Computed values

We ran MACE-MPA-0 (machine-learned potential) on TlAlPAs (space group Cm) and found that its unit-cell volume (16 atoms) is 405.7 Å³. When BaSr2In (space group I4/mmm) is calculated with r²SCAN+SOC, the unit-cell volume (16 atoms) is 758.2 Å³ and the volume per atom is 47.39 Å³. When ordered In$_{0.25}$Ga$_{0.75}$As$_{0.5}$Sb$_{0.5}$ (space group Fmm2) is calculated with r2SCAN meta-GGA, the unit-cell volume is 868.6 Å³ and the number of atoms in the cell is 32. We ran DFT-LDA on HfRu$_{2}$Ge (space group Fm$\bar{3}$m) and found that its unit-cell volume (16 atoms) is 231.4 Å³ and its volume per atom is 14.47 Å³. We ran OFR2 on CaRh2Zn2B (space group P4/mmm) and found that its unit-cell volume (6 atoms) is 93.49 Å³. We ran MACE-MPA-0 (machine-learned potential) on NpNi2Ge2 (space group I4/mmm) (remark: not the ground state) and found that its unit-cell volume is 162.5 Å³ and its number of formula units Z is 2. When TaCrH (space group Amm2) is calculated with MACE-MPA-0 (machine-learned potential), the unit-cell volume is 63.51 Å³, the number of formula units Z is 2 and the volume per atom is 10.58 Å³. When Be$_{2}$PN$_{3}$ (space group Cmc2$_{1}$) is calculated with HSE06 hybrid DFT, the unit-cell volume is 186.0 Å³ and the number of atoms in the cell is 24. We ran DFT (PBEsol) on vacancy-ordered double perovskite Rb$_{2}$WCl$_{6}$ (space group Fm$\bar{3}$m) and found that its unit-cell volume is 945.7 Å³ and its number of atoms in the cell is 36. We ran PET-OMAD-S (machine-learned potential) on ordered RbCuSe$_{0.5}$Te$_{0.5}$ (space group P4mm) and found that its unit-cell volume is 156.8 Å³ and its number of atoms in the cell is 6. When TiNi$_{2}$Al (space group P6$_{3}$/mmc) is calculated with WC, the unit-cell volume is 103.9 Å³ and the number of atoms in the cell is 8. We ran PET-OMAD-S (machine-learned potential) on TaTiAu8 (space group Cmmm) and found that its unit-cell volume (Z = 2) is 336.8 Å³.